Computed values

CaN$_2$Sn (space group P4/nmm, no. 129) was studied in DFT-r2SCAN, where its cell volume (8 atoms) equals 125.5 Å³.
Within DFT-r2SCAN, As$_2$CsRh$_2$ (space group I4/mmm, no. 139) is found to have a cell volume of 240.1 Å³ and a number of atoms in the cell of 10.
Within r2SCANh, Cu$_3$O$_2$Rb (space group P$\bar{3}$m1, no. 164) is found to have a cell volume of 117.8 Å³ and a number of atoms in the cell of 6.
Mg$_3$PbSeTe$_3$ (space group Pmm2, no. 25) was studied in DFT-HSE06, where its cell volume (8 atoms) equals 279.9 Å³.
GeNiPd$_2$PtSi$_3$ (space group Pm, no. 6) was studied in PET-OMat-S (machine-learned potential), where its cell volume (Z = 1) equals 118.5 Å³.
Co$_2$Fe$_3$Pd (space group P4/mmm, no. 123) was studied in DFT-r2SCAN, where its cell volume (Z = 1) equals 73.36 Å³.
Within DFT-PBEsol, PtTa (space group Pmma, no. 51) is found to have a cell volume (4 atoms) of 63.77 Å³ and a volume per atom of 15.94 Å³.
GaAlCu2Cl8 (space group C2) was studied in SOGGA, where its cell volume equals 586.1 Å³ and its number of formula units Z equals 2.
Within DFT (LDA), CeOS (space group F-43m) is found to have a cell volume of 213.1 Å³ and a number of formula units Z of 4.
Within DFT-PBE, AsIn$_3$Sb$_2$ (space group I4/mmm, no. 139) is found to have a cell volume (Z = 2) of 327.7 Å³.
Co$_4$Fe$_2$MnNi$_2$ (space group P3m1, no. 156) was studied in PET-OMat-S (machine-learned potential), where its cell volume equals 98.93 Å³, its number of atoms in the cell equals 9 and its volume per atom equals 10.99 Å³.
Within r2SCAN+D3(BJ), HfSe$_2$Te$_2$Zr (space group P$\bar{3}$m1, no. 164) is found to have a cell volume (6 atoms) of 167.8 Å³ and a volume per atom of 27.96 Å³.
Ga$_2$Sc$_2$Te$_5$ (space group P3m1, no. 156) was studied in r2SCAN+D4, where its cell volume (Z = 1) equals 272.6 Å³ and its volume per atom equals 30.29 Å³.
K2PtI6 (space group P4/mnc) was studied in DFT-PBEsol, where its cell volume (Z = 2) equals 653.6 Å³.
Within Stillinger-Weber (force field), Cd$_3$SSe$_2$ (space group I$\bar{4}$m2, no. 119) is found to have a cell volume of 320.5 Å³ and a number of atoms in the cell of 12.
CGe$_2$Si (space group R3m, no. 160) was studied in OFR2, where its cell volume (hexagonal axes) equals 386.1 Å³ and its number of atoms in the cell equals 24.
Within DFT-r2SCAN, Hf5AlRh4 (space group P4/mmm) is found to have a cell volume of 174.0 Å³ and a number of atoms in the cell of 10.
potassium tetrafluoroargentate(II) (space group I4/mmm, no. 139) was studied in vdW-DF-C09, where its cell volume (14 atoms) equals 240.7 Å³.
Within DFT-PBE, AuGe$_2$Zn (space group Pmn2$_1$, no. 31) is found to have a cell volume of 152.0 Å³, a number of atoms in the cell of 8 and a volume per atom of 19.00 Å³.
Al$_5$CuTi$_2$ (space group P4/mmm, no. 123) was studied in DFT-r2SCAN, where its cell volume equals 119.6 Å³ and its number of atoms in the cell equals 8.
Cd2ZnTe3 (space group I-4m2) was studied in bond-order (force field), where its cell volume equals 380.7 Å³ and its number of atoms in the cell equals 12.
Within SevenNet-l3i5 (machine-learned potential), Au$_5$In (space group R32, no. 155) is found to have a cell volume (hexagonal axes) of 338.0 Å³, a number of formula units Z of 3 and a volume per atom of 18.78 Å³.
Hf5Mn4Ru (space group P4/mmm) was studied in MACE-MPA-0 (machine-learned potential), where its cell volume equals 161.7 Å³ and its number of formula units Z equals 1.
Within optB86b-vdW, IrTi (space group Cmmm, no. 65) is found to have a cell volume of 118.6 Å³ and a number of atoms in the cell of 8.
Within r2SCAN+U, Cu2FeO4 (space group I41/amd) is found to have a cell volume (Z = 4) of 308.6 Å³ and a volume per atom of 11.02 Å³.
Ba$_3$BiO (space group R$\bar{3}$m, no. 166) was studied in MACE-MPA-0 (machine-learned potential), where its cell volume (hexagonal axes, 15 atoms) equals 527.8 Å³.
Within DFT-r2SCAN, B$_2$MnNb$_2$ (space group P4/mbm, no. 127) is found to have a cell volume of 115.1 Å³, a number of formula units Z of 2 and a volume per atom of 11.51 Å³.
Within DFT-PBEsol, half-Heusler yttrium platinum bismuth is found to have a cell volume (Z = 4) of 294.1 Å³.
Within DFT (LDA), GeIn$_4$P$_2$Te (space group I$\bar{4}$2m, no. 121) is found to have a cell volume (Z = 2) of 449.4 Å³.
Within r2SCAN+D4, zinc-blende gallium monophosphide is found to have a cell volume (8 atoms) of 160.2 Å³.
MgNa$_2$O$_6$Rh$_2$ (space group C2/m, no. 12) was studied in DFT-r2SCAN, where its cell volume equals 252.8 Å³, its number of atoms in the cell equals 22 and its volume per atom equals 11.49 Å³.
Within DFT-PBEsol, B$_2$Ba$_2$CaO$_6$ (space group C2/m, no. 12) is found to have a cell volume (Z = 2) of 299.9 Å³.